Simulation summary

[TASK] Al2V3Ti5N6 (space group #156) (remark: doubtful: the cells may be in different spin or electronic states, so their differences needn't come from the stated change): density of states within about 0.4 eV of the Fermi energy = 0.500 states/eV per atom
[DFT (LDA)] CaSrNI (space group #166): heat of formation = -1.5 eV atom⁻¹
[DFT-HSE06] ZrCaGeO5 (space group #15), +1.6% biaxial strain parallel to (001): calculated min. direct gap = 5.552 eV
[PET-OMAD-S (machine-learned potential)] ZnCa2NSb (space group #11), +0.5% biaxial strain parallel to (100): V/N = 21 Å³/atom
[r2SCAN+U] UK2I5 (space group #62): convex hull distance ΔE_hull = 0.0 meV atom⁻¹, ρ_calc = 4.78 g/cc
[DFT-r2SCAN] langasite-type TaGa3Ca3Si2O14: dω_max/dP = 3.3 cm-1/GPa, γi of the highest-frequency mode = 0.37, minimum mode Grüneisen parameter γ_min (ω ≥ 50 cm-1) = -2.1, elastic bulk modulus = 111 GPa
[r2SCAN+U+rVV10] V2K3Cl9 (space group #194): net magnetic moment μ = 0.3 μB per atom
[DFT-r2SCAN] AlInMgS4 (space group #82): ion-clamped dielectric constant = 4.47, ionic contribution to the dielectric constant = 2.95, refr. index = 2.11, birefringence Δn = 0.025, sub-bandgap reflectance = 0.128, clamped-ion polarisability = 21.6 Å³ per formula unit
[SevenNet-l3i5+D3(BJ) (machine-learned potential)] CaPO3 (space group #148): V/N = 10 Å³/atom
[DFT-r2SCAN] gamma-Fe, substitutional Co dopant (Co(Fe)), 3.7% Co-doped: mean dopant-site bond length (CN = 12) = 2.573 Å
[optPBE-vdW] Co8ZnInAl6 (space group Fmmm) (remark: doubtful: it includes the strain energy of another functional's geometry): heat of formation = -0.4 eV atom⁻¹
[r2SCAN+rVV10 with HSE06 band edges] tetragonal InGaSb2(100) [zincblende (110)] contacted by orthorhombic Y4C5(010) (remark: this method failed a lab check: a barrier's change between two metals on one substrate): n-type Schottky barrier = -0.28 eV, p-type Schottky barrier = 0.39 eV
[r2SCAN+rVV10] PuOBr (space group #129): NN Pu–O separation = 2.34 Å, NN Pu–Br separation = 3.20 Å
[DFT-r2SCAN] Zn2Cu2MgLa (space group #164): interband ε2 at 3 eV = 11, interband ε2 at 5 eV = 6.9
[r2SCAN+rVV10] Sr2RhP (space group R3m): C11 = 81.0 GPa, C12 = 40.1 GPa, C13 = 8.1 GPa, C33 = 46.2 GPa, C44 = 3.6 GPa, C14 = 1.6 GPa
[r2SCAN+rVV10] ZrTl2S3 (space group #11), at a temperature of 300 K: phonon thermal conductivity (κph) = 0.98 W m-1 K-1, lattice thermal conductivity without isotope scattering = 0.99 W m-1 K-1, lattice thermal conductivity at a grain size of 100 nm = 0.85 W m-1 K-1, lattice thermal diffusivity = 0.63 mm²/s, CV = 1.55 MJ/(m³ K), heat-capacity-weighted anharmonic phonon linewidth as a percentage of frequency = 4.3